First-principles data

| Crystal | Space group | Method | Result |
|---|---|---|---|
| VMn₄B₃ | I4/mcm | DFT-r2SCAN | unit cell volume (Z = 4) 300.5 Å³ |
| VMo3N4 | P2/m | PET-MAD-S 1.6 (machine-learned potential) | unit cell volume (8 atoms) 77.68 Å³ |
| YPd4Ag | F-43m | DFT-r2SCAN | unit cell volume 419.3 Å³; number of atoms in the cell 24; volume per atom 17.47 Å³ |
| Zn4Te3Se | P-43m | DFT (LDA) | unit cell volume 207.3 Å³; number of atoms in the cell 8 |